Formula	Space group	System	Theory	Remark	Result
triclinic CaBiO(PO4)	P-1, #2	-	r²SCAN	without LO-TO splitting	highest zone-center phonon frequency 1069 cm-1
orthorhombic SrAl2S4	Cccm, #66	-	r²SCAN shifted to the HSE06 gap	-	onset of direct absorption at 1 per μm 5.30 eV; calculated onset above band gap 0.30 eV; onset of direct absorption at 10 per μm 5.88 eV; direct absorption at 589 nm 0.00 per μm; efficiency of an ideal solar cell 0.5 μm thick by direct absorption 0.0 %
VW7	R-3m	-	r²SCAN	-	interband ε2 (3 eV) 20; interband ε2 (5 eV) 22
tetragonal Ti3AuAl2	P4/mmm, #123	-	r²SCAN	-	absorption of a small sphere in water (400 to 700 nm) 16 μm²/μm³; absorption of a small sphere in water (700 to 1350 nm) 5.7 μm²/μm³
La2TiPt4Ge3	P-4m2	-	r²SCAN	-	field gradient Vzz (La) 6.14 ×10²¹ V/m²; field gradient's asymmetry (La) 0.23; quadrupole coupling size (La) 30.6 MHz; highest NQR line (La) 6.52 MHz; field gradient Vzz (Ti) 0.96 ×10²¹ V/m²; field gradient's asymmetry (Ti) 0.00
cubic BaPt4Cd	F-43m, #216	+2% isotropic strain within the (001) plane	PET-MAD-S 1.6 (machine-learned potential)	without LO-TO splitting	highest zone-center phonon frequency 189 cm-1
hexagonal Cr2P	P-62m, #189	-	r²SCAN	-	interband ε2 (0.5 eV) 29; interband ε2 (0.75 eV) 37; interband ε2 (1 eV) 29; interband ε2 (1.25 eV) 21; interband ε2 (1.5 eV) 16; interband ε2 (2 eV) 15
monoclinic In3CdBi	P21/m, #11	-	r²SCAN	doubtful	density of states within about 0.2 eV of the Fermi level 0.410 states/eV per atom
Sc4SiC2Sb	P-6m2	-	r²SCAN	-	nearest neighbours (Sc–C) 2.26 Å; nearest neighbours (Sc–Si) 2.89 Å; nearest neighbours (Sc–Sb) 3.12 Å
TiCoCuAl	F-43m	-	r²SCAN	-	formation energy -0.39 eV/atom
Rb2FeGeF6	Immm	-	r²SCAN+U	-	net magnetic moment 0.00 μB/atom
orthorhombic Ba2MoO5	P212121, #19	-	r²SCAN	-	bulk modulus 70 GPa
La2TeO6	P212121	-	r²SCAN	-	formation energy -2.74 eV/atom
SnS	P21/m	neutral O interstitial, 32-atom cell, Sn-rich	r²SCAN+rVV10	-	formation energy -0.71 eV
monoclinic Sr2CaAl2As4	C2/m, #12	negative charge carriers (e⁻)	r²SCAN + SOC	The undoped crystal's own electrons and holes change the coefficient by 10 μV/K or more up to 10¹⁸ per cm³ at 600 K and up to 10¹⁹ at 900 K, and the second set's often at heavier doping and lower temperature too. Those values hang on the gap, and on giving electrons and holes the same relaxation time. r2SCAN usually makes a gap too narrow. HSE06 gives these bands a gap of 0.78 eV	Seebeck coefficient at 900 K (doping 1e+18 per cm³) -198 μV/K; Seebeck coefficient at 900 K (doping 1e+19 per cm³) -333 μV/K; Seebeck coefficient at 900 K (doping 1e+20 per cm³) -193 μV/K; Seebeck coefficient at 900 K (doping 1e+21 per cm³) -75 μV/K
monoclinic SrCaGaGeN	P21/m, #11	p-type carriers	HSE06 + SOC	-	highest power factor over relaxation time (300 K) 7.2 ×10¹⁰ W/(m K² s); highest power factor over relaxation time (600 K) 23 ×10¹⁰ W/(m K² s); highest power factor over relaxation time (900 K) 40 ×10¹⁰ W/(m K² s)
non-crystalline Se0.47Si0.28Te0.19Ge0.06	-	-	r²SCAN with HSE06's shift	a learned potential made the glass; this method failed a lab check: Tauc gap, between like materials	calculated Tauc gap 1.712 eV
orthorhombic Cu2GeS3	Imm2, #44	-	r²SCAN	-	vibrational free energy (50 K) 38 meV/atom; vibrational free energy (100 K) 34 meV/atom; vibrational free energy (200 K) 17 meV/atom; vibrational free energy (600 K) -134 meV/atom; vibrational free energy (1000 K) -357 meV/atom
monoclinic La2Ir2Si	C2/c, #15	-	r²SCAN	-	interband ε2 (3 eV) 18; interband ε2 (5 eV) 9.5
triclinic HoPSeS3	P-1, #2	-	r²SCAN+rVV10	-	formation energy -1.16 eV/atom
orthorhombic Sc3GeSe2	Immm, #71	uniaxial ε_[100] = +3%, ε⊥ = 0	HSE12	-	density of states within about 0.2 eV of the Fermi level 0.246 states/eV per atom; energy relative to the unstrained cell 8.642 meV/atom; uniaxial stress, positive in tension 4.380 GPa
triclinic La3Y5O12	P1, #1	-	r²SCAN	-	energy above hull 26 meV/atom; cohesive energy 7.10 eV/atom; density 5.40 g/cm³
orthorhombic Mg5(BO3)3F	Pnma, #62	nitrogen substituting for oxygen, Wyckoff position 8d at (0.05, 0.55, 0.74)	DD-RSH-CAM	-	transition level above valence band (0/-1) 4.86 eV; transition level below conduction band (0/-1) 4.99 eV
monoclinic ordered Hf0.5Ti0.5S2	P2/m, #10	-	r²SCAN + SOC	The undoped crystal's own electrons and holes change the coefficient by 10 μV/K or more up to 10¹⁹ per cm³ at 600 K and up to 10¹⁹ at 900 K, and the second set's often at heavier doping and lower temperature too. Those values hang on the gap, and on giving electrons and holes the same relaxation time. r2SCAN usually makes a gap too narrow. HSE06 gives these bands a gap of 1.08 eV	undoped Seebeck coefficient (best conducting, 300 K) 858 μV/K; undoped Seebeck coefficient (best conducting, 600 K) 507 μV/K; undoped Seebeck coefficient (best conducting, 900 K) -146 μV/K; undoped Seebeck coefficient (second, 300 K) -653 μV/K; undoped Seebeck coefficient (second, 600 K) -279 μV/K; undoped Seebeck coefficient (second, 900 K) 381 μV/K
non-crystalline Al-N (50 at.% N, balance Al)	-	tin substituting for aluminum	HSE	this method missed its lab check in oxides; a learned potential made the glass; only 3 of 6 sites gave a value	standard deviation over sites of the vertical level above valence band (charge +1 to 0) 0.41 eV
tetragonal Hf3SiO8	I-42m, #121	-	r²SCAN	-	highest zone-centre vibration of the computed cell 856.5 cm⁻¹
triclinic C6H7N3OS	P-1, #2	-	r²SCAN+rVV10	-	electron mass (at 15° from [1−1−1]) 3.9 m_e; electron mass (at 14° from [111]) 6.8 m_e; electron mass (at 6° from [01−1]) 36 m_e
1T-PtS2	P-3m1	interstitial S, in the growth that favours it most	r²SCAN+rVV10 with HSE06 band edges	further charges may be stable	formation energy with Fermi level at valence band top (charge 0) 1.97 eV
cristobalite-type BAsO4	-	boron on the arsenic site, defect formation energy minimized over growth conditions	r²SCAN with HSE06 band edges	further charges may be stable	formation energy with Fermi level in mid gap 2.94 eV
monoclinic AgCuInF6	C2/c, #15	-	r²SCAN	-	net magnetic moment 0.00 μB/atom
orthorhombic Ag7Zn2InSb2	Cmmm, #65	-	r²SCAN	-	field gradient Vzz (Zn) -1.17 ×10²¹ V/m²; field gradient's asymmetry (Zn) 0.49; quadrupole coupling size (Zn) 3.45 MHz; highest NQR line (Zn) 0.993 MHz; field gradient Vzz (In) 1.15 ×10²¹ V/m²; field gradient's asymmetry (In) 0.55
orthorhombic ordered LaIn0.5Al0.5	Imm2, #44	-	r²SCAN	-	width of hyperbolic range 0.00 eV; mean interband ε2 from 800 to 2500 nm 36